DFT results

Q: What does r²SCAN give for HfTiGa2 (P4/mmm)?
A: The R(450 nm) is 46 %, the R(550 nm) is 46 %, the R(633 nm) is 50 % and the R(650 nm) is 50 %.

Q: What does r²SCAN give for Ca2AgN (R3m, no. 160)?
A: The R(450 nm) is 41 %, the R(550 nm) is 41 %, the R(633 nm) is 45 % and the R(650 nm) is 46 %.

Task: estimate the r²SCAN result for Ba$_{2}$SrGa$_{2}$Sn$_{2}$ (No. 71).
Answer: R(450 nm) 47 %, R(550 nm) 48 %, R(633 nm) 43 % and R(650 nm) 43 %

Q: What does r²SCAN give for Co$_{3}$Sn$_{2}$Se$_{2}$ (No. 166)?
A: The R(450 nm) is 45 %, the R(550 nm) is 45 %, the R(633 nm) is 46 % and the R(650 nm) is 47 %.

Q: What does r²SCAN give for Y2Mg2In (R-3m)?
A: The R(450 nm) is 43 %, the R(550 nm) is 49 %, the R(633 nm) is 57 % and the R(650 nm) is 57 %.

Task: estimate the r²SCAN result for Zr$_{2}$Ga (No. 194).
Answer: R(450 nm) 53 %, R(550 nm) 50 %, R(633 nm) 49 % and R(650 nm) 50 %

Q: What does r²SCAN give for HfCu$_{4}$Sn (No. 216)?
A: The R(450 nm) is 64 %, the R(550 nm) is 69 %, the R(633 nm) is 72 % and the R(650 nm) is 73 %.

Task: estimate the r²SCAN result for BaAu$_{4}$In (No. 12).
Answer: R(450 nm) 56 %, R(550 nm) 62 %, R(633 nm) 67 % and R(650 nm) 68 %

Q: What does r²SCAN give for Pd$_{4}$B (No. 15)?
A: The R(450 nm) is 51 %, the R(550 nm) is 58 %, the R(633 nm) is 62 % and the R(650 nm) is 62 %.

Q: What does r²SCAN give for CoPtZn$_{2}$ (No. 123)?
A: The R(450 nm) is 58 %, the R(550 nm) is 63 %, the R(633 nm) is 64 % and the R(650 nm) is 63 %.

Task: estimate the r²SCAN result for YScAu6 (Pmm2).
Answer: R(450 nm) 43 %, R(550 nm) 53 %, R(633 nm) 60 % and R(650 nm) 61 %

Q: What does r²SCAN give for TiNiPt$_{2}$ (No. 139)?
A: The R(450 nm) is 70 %, the R(550 nm) is 61 %, the R(633 nm) is 56 % and the R(650 nm) is 56 %.

Task: estimate the r²SCAN result for Ba$_{5}$Pt$_{2}$Zn$_{5}$ (No. 12).
Answer: R(450 nm) 41 %, R(550 nm) 49 %, R(633 nm) 58 % and R(650 nm) 59 %

Q: What does r²SCAN give for CaYNi$_{4}$ (No. 216)?
A: The R(450 nm) is 54 %, the R(550 nm) is 53 %, the R(633 nm) is 60 % and the R(650 nm) is 62 %.

Q: What does r²SCAN give for Ca$_{3}$AuZn$_{3}$ (No. 12)?
A: The R(450 nm) is 60 %, the R(550 nm) is 64 %, the R(633 nm) is 70 % and the R(650 nm) is 72 %.

Q: What does r²SCAN give for Ca$_{6}$In$_{2}$N (No. 225)?
A: The R(450 nm) is 40 %, the R(550 nm) is 48 %, the R(633 nm) is 46 % and the R(650 nm) is 46 %.